Simulation summary

Calculations on MoTe3O9 in P31c, No. 159 with r2SCAN+rVV10, quasi-harmonic to first order, at constant pressure, with the electrons' part, if any yield a heat capacity at constant pressure at 300 K (r2SCAN) of 251 J/(mol K).
Calculations on ScNi in Pm-3m, No. 221 with r2SCAN, quasi-harmonic to first order, at constant pressure, with the electrons' part, if any yield a heat capacity at constant pressure at 300 K (r2SCAN) of 49.0 J/(mol K).
With r2SCAN, quasi-harmonic to first order, at constant pressure, with the electrons' part, if any, we obtain for CuAlTe2 in I-42d a heat capacity at constant pressure at 300 K (r2SCAN) of 94.8 J/(mol K).
Calculations on NiSeS in F-43m, No. 216 with r2SCAN+rVV10, quasi-harmonic to first order, at constant pressure, with the electrons' part, if any yield a heat capacity at constant pressure at 300 K (r2SCAN) of 68.4 J/(mol K).
Calculations on Pd2As in Cmc21, No. 36 with r2SCAN, quasi-harmonic to first order, at constant pressure, with the electrons' part, if any yield a heat capacity at constant pressure at 300 K (r2SCAN) of 73.2 J/(mol K).
With r2SCAN, quasi-harmonic to first order, at constant pressure, with the electrons' part, if any, we obtain for chalcopyrite MgSnP2 a heat capacity at constant pressure at 300 K (r2SCAN) of 88.8 J/(mol K).
Calculations on Cs2Na2B10O17 in C2/c, No. 15 with r2SCAN+rVV10, quasi-harmonic to first order, at constant pressure, with the electrons' part, if any yield a heat capacity at constant pressure at 300 K (r2SCAN) of 431 J/(mol K).
Calculations on La3Ni2B2N3 in I4/mmm, No. 139 with r2SCAN, quasi-harmonic to first order, at constant pressure, with the electrons' part, if any yield a heat capacity at constant pressure at 300 K (r2SCAN) of 213 J/(mol K).